Cd₂Si₂As₃N (No. 5) by MS-B86bl (remark: doubtful: it includes the strain energy of another functional's geometry) => energy relative to the composition-weighted average of CdSiAs₂ and CdSiN₂ in their I4̄2d forms 96.81 meV atom⁻¹